At the r2SCAN level, Y<sub>3</sub>Rh<sub>2</sub>PdSn<sub>3</sub> (#189) shows an electrical resistivity along the a axis at 300 K of 50 μΩ·cm and a ρ<sub>c</sub>(300 K) of 18 μΩ·cm.
At the r2SCAN level, Nb<sub>5</sub>Sb<sub>4</sub> (#87) shows an electrical resistivity along the a axis at 300 K of 62 μΩ·cm and a ρ<sub>c</sub>(300 K) of 42 μΩ·cm.